Computed values

At the r2SCAN level, Sc7Co2S2 (space group Imm2) shows an imaginary part of the interband dielectric function at 0.5 eV of 48, an imaginary part of the interband dielectric function at 0.75 eV of 40, an imaginary part of the interband dielectric function at 1 eV of 34, an imaginary part of the interband dielectric function at 1.25 eV of 21, an imaginary part of the interband dielectric function at 1.5 eV of 18 and an imaginary part of the interband dielectric function at 2 eV of 17.
According to r2SCAN, tetragonal Zr4NbNi4P4 (zirconium niobium nickel phosphide) (space group I4/m) has an imaginary part of the interband dielectric function at 0.5 eV of 47, an imaginary part of the interband dielectric function at 0.75 eV of 39, an imaginary part of the interband dielectric function at 1 eV of 30, an imaginary part of the interband dielectric function at 1.25 eV of 26, an imaginary part of the interband dielectric function at 1.5 eV of 23 and an imaginary part of the interband dielectric function at 2 eV of 17.
At the r2SCAN level, tetragonal intermetallic In14GaBi (space group P4/mmm) shows an imaginary part of the interband dielectric function at 3 eV of 5.8 and an imaginary part of the interband dielectric function at 5 eV of 1.2.
At the r2SCAN level, rhombohedral Mn3Sn2Se2 (manganese tin selenide) (space group R-3m) shows an imaginary part of the interband dielectric function at 0.5 eV of 41, an imaginary part of the interband dielectric function at 0.75 eV of 36, an imaginary part of the interband dielectric function at 1 eV of 24, an imaginary part of the interband dielectric function at 1.25 eV of 17, an imaginary part of the interband dielectric function at 1.5 eV of 15 and an imaginary part of the interband dielectric function at 2 eV of 15.
At the r2SCAN level, tetragonal intermetallic ScTiPt6 (space group P4/mmm) shows an imaginary part of the interband dielectric function at 3 eV of 30 and an imaginary part of the interband dielectric function at 5 eV of 7.4.
According to r2SCAN, orthorhombic intermetallic NbV5W6 (space group Immm) has an imaginary part of the interband dielectric function at 3 eV of 20 and an imaginary part of the interband dielectric function at 5 eV of 23.
According to r2SCAN, cubic intermetallic BaZn (space group Pm-3m) has an imaginary part of the interband dielectric function at 3 eV of 3.3 and an imaginary part of the interband dielectric function at 5 eV of 2.8.
At the r2SCAN level, tetragonal intermetallic NaTl2 (space group I4/mmm) shows an imaginary part of the interband dielectric function at 3 eV of 8.4 and an imaginary part of the interband dielectric function at 5 eV of 2.1.
According to r2SCAN, PtAu3In2 (space group C2/m) has an imaginary part of the interband dielectric function at 3 eV of 7.6 and an imaginary part of the interband dielectric function at 5 eV of 5.6.
At the r2SCAN level, trigonal Ce2PO2 (space group P-3m1) shows an imaginary part of the interband dielectric function at 3 eV of 4.3 and an imaginary part of the interband dielectric function at 5 eV of 4.7.
According to r2SCAN, hexagonal intermetallic EuAg2Al3 (space group P6/mmm) has an imaginary part of the interband dielectric function at 0.5 eV of 103, an imaginary part of the interband dielectric function at 0.75 eV of 34, an imaginary part of the interband dielectric function at 1 eV of 20, an imaginary part of the interband dielectric function at 1.25 eV of 20, an imaginary part of the interband dielectric function at 1.5 eV of 24 and an imaginary part of the interband dielectric function at 2 eV of 27.
At the r2SCAN level, hexagonal intermetallic Ni2NbSn (space group P63/mmc) shows an imaginary part of the interband dielectric function at 3 eV of 22 and an imaginary part of the interband dielectric function at 5 eV of 8.3.
At the r2SCAN level, monoclinic intermetallic TaPt8Ga2 (space group C2/m) shows an imaginary part of the interband dielectric function at 0.5 eV of 82, an imaginary part of the interband dielectric function at 0.75 eV of 46, an imaginary part of the interband dielectric function at 1 eV of 35, an imaginary part of the interband dielectric function at 1.25 eV of 30, an imaginary part of the interband dielectric function at 1.5 eV of 29 and an imaginary part of the interband dielectric function at 2 eV of 26.
At the r2SCAN level, hexagonal intermetallic Sr2Ag9Zn6 (space group P6/mmm) shows an imaginary part of the interband dielectric function at 3 eV of 5.4 and an imaginary part of the interband dielectric function at 5 eV of 4.2.
According to r2SCAN+rVV10, SrCaLa2Te4 (space group P2/m) has an imaginary part of the interband dielectric function at 0.5 eV of 1.6, an imaginary part of the interband dielectric function at 0.75 eV of 6.7, an imaginary part of the interband dielectric function at 1 eV of 1.8, an imaginary part of the interband dielectric function at 1.25 eV of 1.5, an imaginary part of the interband dielectric function at 1.5 eV of 2.7 and an imaginary part of the interband dielectric function at 2 eV of 1.9.
At the r2SCAN level, MnPt3 (space group I4/mmm) shows an imaginary part of the interband dielectric function at 0.5 eV of 115, an imaginary part of the interband dielectric function at 0.75 eV of 63, an imaginary part of the interband dielectric function at 1 eV of 41, an imaginary part of the interband dielectric function at 1.25 eV of 38, an imaginary part of the interband dielectric function at 1.5 eV of 40 and an imaginary part of the interband dielectric function at 2 eV of 30.
At the r2SCAN level, orthorhombic intermetallic Ca3PtAg2 (space group Cmmm) shows an imaginary part of the interband dielectric function at 3 eV of 4.8 and an imaginary part of the interband dielectric function at 5 eV of 4.3.
At the r2SCAN level, rhombohedral intermetallic Ba3Pt8Sn (space group R3m) shows an imaginary part of the interband dielectric function at 3 eV of 15 and an imaginary part of the interband dielectric function at 5 eV of 7.4.
According to r2SCAN, ZnGa4Al15 (space group P4/mmm) has an imaginary part of the interband dielectric function at 3 eV of 6.5 and an imaginary part of the interband dielectric function at 5 eV of 1.2.
At the r2SCAN level, Ca2Pd4CuGa3 (space group P-4m2) shows an imaginary part of the interband dielectric function at 3 eV of 7.2 and an imaginary part of the interband dielectric function at 5 eV of 5.1.
At the r2SCAN level, SrCuAg (space group P-6m2) shows an imaginary part of the interband dielectric function at 0.5 eV of 38, an imaginary part of the interband dielectric function at 0.75 eV of 19, an imaginary part of the interband dielectric function at 1 eV of 7.8, an imaginary part of the interband dielectric function at 1.25 eV of 12, an imaginary part of the interband dielectric function at 1.5 eV of 16 and an imaginary part of the interband dielectric function at 2 eV of 12.
According to r2SCAN+rVV10, HfNbSe4 (space group P2/m) has an imaginary part of the interband dielectric function at 3 eV of 3.6 and an imaginary part of the interband dielectric function at 5 eV of 8.7.
At the r2SCAN level, Y2Cu2Sb (space group P4/mbm) shows an imaginary part of the interband dielectric function at 0.5 eV of 23, an imaginary part of the interband dielectric function at 0.75 eV of 28, an imaginary part of the interband dielectric function at 1 eV of 39, an imaginary part of the interband dielectric function at 1.25 eV of 34, an imaginary part of the interband dielectric function at 1.5 eV of 25 and an imaginary part of the interband dielectric function at 2 eV of 18.
At the r2SCAN level, HfZrPd3 (space group C2/m) shows an imaginary part of the interband dielectric function at 0.5 eV of 65, an imaginary part of the interband dielectric function at 0.75 eV of 40, an imaginary part of the interband dielectric function at 1 eV of 30, an imaginary part of the interband dielectric function at 1.25 eV of 22, an imaginary part of the interband dielectric function at 1.5 eV of 17 and an imaginary part of the interband dielectric function at 2 eV of 12.